[r²SCAN] marcasite LiO₂: lowest Γ-point optical vibrational wavenumber = 158 cm⁻¹
[r²SCAN+D4] WTe₂O₇ (Pmn2₁): lowest Γ-point optical vibrational wavenumber = 41 cm⁻¹, wavenumber of the highest vibrational mode at the Brillouin zone center with TO–LO splitting = 946 cm⁻¹, static dielectric constant perpendicular to the layers = 15.21
[r²SCAN+U] Na₄Cu₂TiGeO₈ (P1̄): lowest Γ-point optical vibrational wavenumber = 139 cm⁻¹